Computed values

r2SCAN + spin-orbit coupling run on orthorhombic TiNiSi in Pnma, #62 (remark: The undoped crystal's own electrons and holes change the coefficient by 10 μV/K or more up to 10²¹ per cm³ at 300 K, up to 10²¹ at 600 K and up to 10²¹ at 900 K, and the second set's often at heavier doping and lower temperature too. Those values, of which some even have their sign reversed, hang on the overlap, and on giving electrons and holes the same relaxation time. HSE06 gives these bands no gap) finished: Seebeck coefficient Sa of the undoped material at room temperature = 18 μV K⁻¹, Seebeck coefficient Sa of the undoped material at 600 K = 3 μV K⁻¹, Seebeck coefficient Sa of the undoped material at 900 K = -23 μV K⁻¹, intrinsic Seebeck coefficient along the b axis at room temperature = -30 μV K⁻¹, intrinsic Seebeck coefficient along the b axis at 600 K = -27 μV K⁻¹, intrinsic Seebeck coefficient along the b axis at 900 K = -13 μV K⁻¹
r2SCAN meta-GGA run on ordered BaIn₀.₅Ga₁.₅ in Fmmm, #69 finished: σ_abs/V for a small spherical nanoparticle in water at λ = 400–700 nm = 15 μm²/μm³, σ_abs/V for a small spherical nanoparticle in water at λ = 700–1350 nm = 5.9 μm²/μm³
PET-OMAD-S (machine-learned potential) run on Ga₂In₂B₂AsSb₅ in Pmm2, #25, at 4.5 gigapascals finished: volume = 24 Å³ per atom
HSE06 hybrid DFT run on 2H-WSe₂ in P6₃/mmc, #194, vacancy–vacancy defect pair (VSe–VSe) (remark: at or just beyond a band edge in HSE06) finished: (2−/−) double acceptor level above the valence band = 1.50 eV, (2−/−) double acceptor level below the conduction band = -0.06 eV